Calculations on Ni9ZnSi2 (P4/mmm) with DFT (r2SCAN) yield a magnetic moment of 2.24 μB/formula unit.